Ba2WO5 [Pnma] | DFT-r2SCAN | constant-volume specific heat (Cv, 298 K): 0.300 J g⁻¹ K⁻¹
SrYAgS3 [C2/m] | r2SCAN + spin-orbit coupling | 600 K conductivity-to-relaxation-time ratio (undoped): 5.8e-05 ×10¹⁸ per Ω m s | 900 K conductivity-to-relaxation-time ratio (undoped): 0.0044 ×10¹⁸ per Ω m s
Ba6IrO2 [C2/c] | r2SCAN+rVV10 | net μ_spin (SOC): 0.63 μB per formula unit
BiSc(BO3)2 [R-3], absolute temperature 300 K | DFT-r2SCAN | frequency at 50% cumulative lattice thermal conductivity for 100 nm grains: 80 cm^-1 | frequency at 90% cumulative lattice thermal conductivity for 100 nm grains: 293 cm^-1